Calculated properties

| crystal | space group | case | functional | remark | wavenumber of the lowest-lying optical phonon at the Brillouin zone centre (negative if imaginary) [1/cm] |
|---|---|---|---|---|---|
| Hf2N2O | C2/m | - | r2SCAN | - | 98.27 |
| B2 MnPd | No. 221 | +5.4% [110]/[001] shear strain | HSE03 | not the ground state | 174.2 |